{"compound": "NbSiC2", "space_group": "R3m", "method": "r2SCAN meta-GGA", "remark": "without LO-TO splitting", "highest-frequency Γ mode without LO–TO splitting [cm^-1]": 710}
{"compound": "ordered Sc0.5In0.5N", "space_group": "P4/mmm", "method": "DFT (PBEsol)", "remark": "without LO-TO splitting", "highest-frequency Γ mode without LO–TO splitting [cm^-1]": 507}
{"compound": "TaAgCo2", "space_group": "P4/mmm", "method": "DFT (PBE)", "remark": "without LO-TO splitting", "highest-frequency Γ mode without LO–TO splitting [cm^-1]": 253}
{"compound": "rock salt TaC", "space_group": "Fm-3m", "system": "16 GPa", "method": "DFT (PBEsol)", "remark": "without LO-TO splitting", "highest-frequency Γ mode without LO–TO splitting [cm^-1]": 609}
{"compound": "TiGeO4", "space_group": "I41md", "method": "r2SCAN meta-GGA", "remark": "without LO-TO splitting", "highest-frequency Γ mode without LO–TO splitting [cm^-1]": 834}
{"compound": "ordered Ta0.5Nb0.5Si", "space_group": "Fm-3m", "method": "DFT (PBEsol)", "remark": "without LO-TO splitting", "highest-frequency Γ mode without LO–TO splitting [cm^-1]": 271}
{"compound": "ordered Sc0.5Ga0.5N", "space_group": "R-3m", "method": "DFT (PBEsol)", "remark": "without LO-TO splitting", "highest-frequency Γ mode without LO–TO splitting [cm^-1]": 639}
{"compound": "RuCuAl2", "space_group": "P4/mmm", "method": "r2SCAN meta-GGA", "remark": "without LO-TO splitting", "highest-frequency Γ mode without LO–TO splitting [cm^-1]": 421}
{"compound": "fluorite-type PtGa2", "space_group": "Fm-3m", "method": "PET-OMat-S (machine-learned potential)", "remark": "without LO-TO splitting", "highest-frequency Γ mode without LO–TO splitting [cm^-1]": 151}
{"compound": "C15 TaBe2", "method": "PET-MAD-S 1.6 (machine-learned potential)", "remark": "without LO-TO splitting", "highest-frequency Γ mode without LO–TO splitting [cm^-1]": 616}
{"compound": "NaCl-type MgTe", "experiment": "MgTe (phase not stated): zone-centre TO phonon 235 cm⁻¹ (300 K, Raman spectroscopy)", "method": "DFT-LDA", "remark": "without LO-TO splitting", "highest-frequency Γ mode without LO–TO splitting [cm^-1]": 150}
{"compound": "LiLu(CN2)2", "space_group": "C2/m", "method": "r2SCAN meta-GGA", "remark": "without LO-TO splitting", "highest-frequency Γ mode without LO–TO splitting [cm^-1]": 2097}